Computed values

As substituting for S in pyrite-type RuS2 (#205) (growth conditions giving the lowest defect formation energy) was studied in r2SCAN with HSE06 band edges (remark: further charges may be stable), where its energy of defect formation with the Fermi level at the gap centre equals 1.18 eV.

Within r2SCAN+rVV10 with HSE06 band edges, Al vacancy in CuAu-ordered InAlAs2 (P-4m2) (in the growth that favours it most) (remark: further charges may be stable) is found to have an energy of defect formation with the Fermi level at the gap centre of 2.59 eV.

Within r2SCAN with HSE06 band edges, a missing Mg atom in orthoenstatite-type MgGeO3 (8c site at fractional coordinates (0.16, 0.12, 0.51), growth optimized for forming this defect) (remark: further charges may be stable) is found to have an energy of defect formation with the Fermi level at the gap centre of 3.15 eV.

P substituting for Se in monoclinic InSiSe3 (#12) (most favourable growth environment for this defect, position 4i, (x, y, z) = (0.31, 0, 0.39)) was studied in r2SCAN+rVV10 with HSE06 band edges (remark: further charges may be stable), where its energy of defect formation with the Fermi level at the gap centre equals 0.45 eV.

Within r2SCAN+rVV10 with HSE06 band edges, a Cu interstitial defect in monoclinic hafnium iodide HfI4 (#15) (growth conditions giving the lowest defect formation energy) is found to have an energy of defect formation with the Fermi level at the gap centre of 0.53 eV.

Within r2SCAN+rVV10 with HSE06 band edges, F substituting for Se in NaCl-type CaSe (growth conditions giving the lowest defect formation energy) is found to have an energy of defect formation with the Fermi level at the gap centre of 0.10 eV.

Within r2SCAN+rVV10 with HSE06 band edges, a H interstitial defect in rhombohedral magnesium zinc selenide Mg4ZnSe5 (#160) (growth conditions giving the lowest defect formation energy) is found to have an energy of defect formation with the Fermi level at the gap centre of 2.12 eV.

Within r2SCAN with HSE06 band edges, a missing Be atom in tetragonal cadmium beryllium sulfide CdBeS2 (#122) (growth conditions giving the lowest defect formation energy) is found to have an energy of defect formation with the Fermi level at the gap centre of 1.33 eV.

A missing Al atom in chalcopyrite GaAlAs2 (growth conditions giving the lowest defect formation energy) was studied in r2SCAN with HSE06 band edges (remark: further charges may be stable), where its energy of defect formation with the Fermi level at the gap centre equals 2.35 eV.

Within r2SCAN+rVV10 with HSE06 band edges, Sn on Bi's site in Bi2Se3 (C2/m) (site 4i at 0.02 0 0.29, in the growth that favours it most) (remark: further charges may be stable) is found to have an energy of defect formation with the Fermi level at the gap centre of 1.03 eV.

O on Cl's site in NbSe2Cl2 (P-1) (site 2i at 0.16 0.99 0.78, in the growth that favours it most) was studied in r2SCAN+rVV10 with HSE06 band edges, where its energy of defect formation with the Fermi level at the gap centre equals 1.42 eV.

Within r2SCAN with HSE06 band edges, P on As's site in LaAs2 (Cc) (site 4a at 0.32 0.37 0.97, in the growth that favours it most) is found to have an energy of defect formation with the Fermi level at the gap centre of 0.09 eV.

Within r2SCAN with HSE06 band edges, interstitial O in forsterite (Mg2SiO4) (Pnma) (in the growth that favours it most) (remark: further charges may be stable) is found to have an energy of defect formation with the Fermi level at the gap centre of 3.08 eV.

A H interstitial defect in antipolar orthorhombic ZrO2 (growth conditions giving the lowest defect formation energy) was studied in r2SCAN with HSE06 band edges, where its energy of defect formation with the Fermi level at the gap centre equals 0.66 eV.

Li substituting for Mg in trigonal magnesium indium selenide Mg2In2Se5 (#164) (growth conditions giving the lowest defect formation energy) was studied in r2SCAN+rVV10 with HSE06 band edges, where its energy of defect formation with the Fermi level at the gap centre equals 0.80 eV.

N on O's site in LaY7O12 (C2/c) (site 8f at 0.11 0.13 0.76, in the growth that favours it most) was studied in r2SCAN with HSE06 band edges, where its energy of defect formation with the Fermi level at the gap centre equals 1.56 eV.

Within r2SCAN with HSE06 band edges, an O interstitial in cristobalite-like BPO4 (growth conditions giving the lowest defect formation energy) (remark: further charges may be stable) is found to have an energy of defect formation with the Fermi level at the gap centre of 3.93 eV.

Li substituting for Ca in monoclinic calcium vanadium oxide CaV2O6 (#12) (growth conditions giving the lowest defect formation energy) was studied in r2SCAN with HSE06 band edges (remark: further charges may be stable), where its energy of defect formation with the Fermi level at the gap centre equals 1.11 eV.

Zn on the Sn site in tetragonal zinc tin oxide Zn2SnO4 (#91) (growth conditions giving the lowest defect formation energy) was studied in r2SCAN with HSE06 band edges (remark: further charges may be stable), where its energy of defect formation with the Fermi level at the gap centre equals 2.60 eV.

Within r2SCAN+rVV10 with HSE06 band edges, In substituting for Cd in rhombohedral Cd4SeS3 (#160) (Wyckoff 3a (0, 0, 0), at the chemical potential limit that most favors the defect) is found to have an energy of defect formation with the Fermi level at the gap centre of -0.52 eV.

Br on Se's site in ZrSe3 (P21/m) (site 2e at 0.74 0.25 0.45, in the growth that favours it most) was studied in r2SCAN+rVV10 with HSE06 band edges (remark: further charges may be stable), where its energy of defect formation with the Fermi level at the gap centre equals 0.61 eV.

Within r2SCAN with HSE06 band edges, Fe substituting for Zn in cubic ZnS (growth conditions giving the lowest defect formation energy) is found to have an energy of defect formation with the Fermi level at the gap centre of 0.26 eV.

Ag on the Hg site in tetragonal silver mercury aluminum telluride AgHg2AlTe4 (#121) (growth conditions giving the lowest defect formation energy) was studied in r2SCAN+rVV10 with HSE06 band edges, where its energy of defect formation with the Fermi level at the gap centre equals 0.20 eV.

Within r2SCAN with HSE06 band edges, Dy on Mg's site in Mg2VN3 (Cmc21) (in the growth that favours it most) (remark: further charges may be stable) is found to have an energy of defect formation with the Fermi level at the gap centre of 0.02 eV.

Al on the Ga site in tetragonal silver gallium aluminum sulfide Ag2GaAlS4 (#82) (growth conditions giving the lowest defect formation energy) was studied in r2SCAN with HSE06 band edges, where its energy of defect formation with the Fermi level at the gap centre equals -0.03 eV.

A H interstitial defect in Ruddlesden-Popper Sr2HfO4 (#139) (growth conditions giving the lowest defect formation energy) was studied in r2SCAN with HSE06 band edges (remark: The perfect crystal gains by a distortion that a defect or a carrier set off in another calculation, so it is probably unstable at 0 K, and these numbers are for the undistorted form), where its energy of defect formation with the Fermi level at the gap centre equals 0.77 eV.

Within r2SCAN with HSE06 band edges, a H interstitial defect in orthorhombic strontium zinc oxide SrZn2O3 (#71) (growth conditions giving the lowest defect formation energy) is found to have an energy of defect formation with the Fermi level at the gap centre of 0.43 eV.

Within r2SCAN with HSE06 band edges, a missing Cu atom in monoclinic Cu2Ga2TeS3 (#5) (growth conditions giving the lowest defect formation energy) is found to have an energy of defect formation with the Fermi level at the gap centre of -0.07 eV.

Within r2SCAN with HSE06 band edges, a H interstitial defect in huntite-type YAl3(BO3)4 (growth conditions giving the lowest defect formation energy) is found to have an energy of defect formation with the Fermi level at the gap centre of 1.80 eV.

Within r2SCAN with HSE06 band edges, O vacancy in BaNb2O6 (C2221) (site 8c at -0.0 0.16 0.61, in the growth that favours it most) (remark: further charges may be stable; The perfect crystal gains by a distortion that a defect or a carrier set off in another calculation, so it is probably unstable at 0 K, and these numbers are for the undistorted form) is found to have an energy of defect formation with the Fermi level at the gap centre of -2.45 eV.

Within r2SCAN+rVV10 with HSE06 band edges, N on S's site in SiSeS (Cmmm) (in the growth that favours it most) (remark: further charges may be stable) is found to have an energy of defect formation with the Fermi level at the gap centre of 2.35 eV.

Within r2SCAN with HSE06 band edges, O vacancy in CaVAsO6 (P-31c) (in the growth that favours it most) (remark: further charges may be stable; By its imaginary polar vibration the perfect crystal would distort at 0 K, and these numbers are for the undistorted form) is found to have an energy of defect formation with the Fermi level at the gap centre of -1.09 eV.